r2SCAN+D4 with the gap of HSE06, with independent particles predicts that Li₄Ag₂Te₃ (P-3m1) has a film's extinction coefficient k at 248 nm of 1.46 and a film's refractive index n at 248 nm of 3.15.

r2SCAN+U with the gap of HSE06, with independent particles predicts that melilite-type Ba₂CuGe₂O₇ has a film's extinction coefficient k at 248 nm of 0.06 and a film's refractive index n at 248 nm of 1.90.

r2SCAN, with independent particles gives Pd₄AuCd (C2/m) a film's extinction coefficient k at 248 nm of 1.83 and a film's refractive index n at 248 nm of 1.42.